With vdW-DF-cx, we obtain for tetragonal Sc2RuPt intermetallic (space group P4/mmm) a volume of the unit cell (4 atoms) of 66.38 Å³ and a volume per atom of 16.59 Å³.
Calculations on alpha-lithium gallium oxide with DFT (PBEsol) yield a volume of the conventional unit cell (hexagonal axes) of 108.1 Å³, a number of formula units Z of 3 and a volume per atom of 9.006 Å³.
With WC, we obtain for trigonal ordered AgIn0.5Ga0.5O2 (space group P312) a volume of the unit cell of 319.1 Å³ and a number of atoms in the cell of 24.
With r2SCAN+rVV10, we obtain for monoclinic CuNi(OH)2F2 (space group P21) a cell volume V of 135.5 Å³, a number of formula units Z of 2 and a volume per atom of 8.470 Å³.
Calculations on tetragonal In2BAs2Sb (space group I-4m2) with MACE-MPA-0 (machine-learned potential) (remark: doubtful: it relaxed to a cell whose proportions differ from the given one's by over 8%) yield a volume of the unit cell (Z = 2) of 303.3 Å³.
With DFT (PBEsol), we obtain for cubic Sr2CuAsO6 (space group Fm-3m) a unit cell volume of 451.8 Å³, a number of formula units Z of 4 and a volume per atom of 11.30 Å³.
With r2SCANh, we obtain for löllingite-type ruthenium diarsenide a unit cell volume (6 atoms) of 99.90 Å³ and a volume per atom of 16.65 Å³.
With DFT (PBEsol), we obtain for monoclinic Zr4GeSb7 (space group Pm) a conventional cell volume (12 atoms) of 273.0 Å³.
With r2SCAN+rVV10, we obtain for monoclinic GeNbTe6 (space group C2/m) a cell volume of 935.4 Å³ and a number of atoms in the cell of 32.
Calculations on Sr2ZnSeO6 (space group I4/m) with DFT (r2SCAN) yield a volume of the conventional unit cell of 232.2 Å³ and a number of atoms in the cell of 20.
With SevenNet-l3i5 (machine-learned potential), we obtain for hexagonal La2Ni3Ga intermetallic (space group P-6m2) a unit cell volume of 121.4 Å³, a number of atoms in the cell of 6 and a volume per atom of 20.23 Å³.
Calculations on AuCu3Sn4 (space group P-3m1) with DFT (PBE) yield a cell volume V (8 atoms) of 163.0 Å³.
Calculations on monoclinic rubidium chromium sulfide Rb2CrS3 (space group C2/c) with r2SCAN+rVV10 yield a cell volume (24 atoms) of 649.0 Å³ and a volume per atom of 27.04 Å³.
Calculations on orthorhombic MnCo10Ni intermetallic (space group Pmm2) with MEAM (force field) yield a conventional cell volume (Z = 1) of 133.0 Å³ and a volume per atom of 11.08 Å³.
With r2SCANh, we obtain for LiBa24N8F23 (space group Cm) a conventional cell volume (112 atoms) of 2567 Å³.
With GFN1-xTB (tight binding), we obtain for InGaAlAs3 (space group Cm) a cell volume (Z = 2) of 282.8 Å³.